DFT results

We ran r²SCAN+U on rhombohedral ZnMn2SnO6 (space group R3, #146) (temp. 300 K) and found that its lattice thermal conductivity (kL) is 5.8 W m-1 K-1, its monoisotopic lattice thermal conductivity is 5.9 W m-1 K-1, its lattice thermal conductivity κL for 100 nm grains is 3.6 W m-1 K-1, its lattice heat diffusivity is 2.0 mm²/s, its volumetric heat capacity at constant volume is 2.96 MJ/(m³ K) and its mode-heat-capacity-weighted average anharmonic linewidth as a percentage of frequency is 2.1.